ZrTiSn (101) [P4/nmm], 10.6 Å film by DFT (r2SCAN) -> average nearest-neighbour interatomic distance 2.781 Å, slab thickness between the outermost nuclei 9.085 Å, shortest nearest-neighbor distance 2.666 Å